{"compound": "TaNb₅P₆", "space_group": "R3, #146", "method": "DFT (r2SCAN)", "volume of the conventional unit cell (hexagonal axes) [Å³]": 713.5, "number of formula units Z": 3}